Compound, Space group, Case, Theory, Remark, Surface energy σ [J/m^2]
CsI2Cl5, P-1, (100) surface, r2SCAN+rVV10, perhaps lowered by a distortion, 0.18
K2Hf3Pd9P7, P-6, (10-10) facet, r2SCAN, -, 0.80
Y3U2Ru4, C2/m, (1 0 -1) facet, r2SCAN, -, 1.31
Ba2CdS3, Pnma, (210) surface, r2SCAN+rVV10, -, 0.62
Li5TiAs3, P2_1/c, (1 0 0) facet, r2SCAN, -, 0.66
Ti3Ni4Zn, R-3m, (01-15) facet, r2SCAN, -, 2.03
K2Hg3Sn2, R-3m, (12-32) facet, r2SCAN+rVV10, -, 0.29
Mg2TiNbO5N, P1, (2 1 1) facet, r2SCAN, -, 1.09
CsCuO, Cmcm, (110) surface, r2SCAN, -, 0.18
Mg3Ni, P4_2/mnm, "(2 1 2) facet, spin-unpolarized", r2SCAN, -, 1.04
BiInO3, Pbam, (1 1 1) facet, r2SCAN, perhaps lowered by a distortion, 0.96
TiTa2Fe2CoAs3, Imm2, "(100) surface, no spin", r2SCAN, -, 2.35
Sr9Sn3O2, P-3m1, "(0001) facet, Sr3Sn termination above O, Sr3Sn and O", r2SCAN, -, 0.74
YbCuSb2, P4/nmm, "(101) surface, 11.7 Å film", r2SCAN, doubtful, 0.67
Sr5Ta4O15, P-3m1, (01-13) facet, r2SCAN+rVV10, -, 1.25
K2NdP2S7, P2_1/c, "(1 0 -3) facet, KS (out of K4S8) termination above a half layer of S, PS, Nd, P, a half layer of S, K3S7 (out of K4S8) and 2 S", r2SCAN+rVV10, -, 0.35
Y4TiO4Se4, C2/m, "(0 1 0) facet, Se (out of Y4TiO4Se4) termination above Y4TiO4Se3 (out of Y4TiO4Se4) and Y4TiO4Se4", r2SCAN, -, 0.95
InIrSe3, R-3, "(0001) facet, a half layer of In termination above 3 Se", r2SCAN+rVV10, -, 0.48
alpha-NiMoO4, -, "(1 1 -1) facet, 3 O termination above Mo", r2SCAN+U, -, 0.90
Ta3Co4Be7B, Fm-3m, "(3 1 1) facet, spin-unpolarized", r2SCAN, -, 3.05
Sc4RuCo, I422, "(1 0 0) facet, film thickness 6.3 Å", HSE06, doubtful: it includes the strain energy of another functional's geometry, 1.14
CuMg2GaS4, Pmn2_1, (1 1 0) facet, r2SCAN, -, 0.50
Ti3SnO8, Immm, "(010) surface, ending in 2 O over Ti3SnO4", r2SCAN, -, 0.86
NbWB, Cmcm, (0 6 1) facet, r2SCAN, -, 3.56
Pd4Si, Cmmm, (010) surface, r2SCAN, -, 1.37
PrCu2Sn2, I4/mmm, (1 0 3) facet, r2SCAN+rVV10, -, 0.88
Mo6IrSi, Pm-3, (1 1 1) facet, PBEsol, -, 3.22
Ga2OCl4, P-1, (100) surface, r2SCAN+rVV10, -, 0.14
Pb2ScOsO6, C2/m, (1 0 0) facet, r2SCAN, -, 0.94
Na12Sr2Ca(CN2)9, P-3m1, (11-21) facet, r2SCAN, -, 0.73
Ba5Si3, P4/ncc, "(0 0 1) facet, Si termination above 4 Ba", r2SCAN, -, 0.53
BaSrGe3, Cmcm, "(0 0 1) facet, film thickness 8.4 Å", r2SCAN+SOC, doubtful: it includes the strain energy of another functional's geometry, 0.53